Simulation summary

Calculations on trigonal BrHMgO (space group P3m1, trigonal) with r²SCAN yield a net magnetic moment of 0.0 μB per atom.

With r²SCAN, we obtain for cubic BRh₃Sn (space group Pm-3m, cubic) a formation energy of -0.4 eV per atom.

Calculations on hexagonal AsCrPd (space group P-62m, hexagonal) with r²SCAN yield a resistivity times mean free path along worst axis of 53.5 ×10⁻¹⁶ Ω m² and a spin polarisation of current of 4 %.

With r2SCAN+U, we obtain for triclinic BaMn₂O₁₄P₄ (space group P-1, triclinic) an energy above hull of 0.0 meV/atom and a density of 3.50 g/cm³.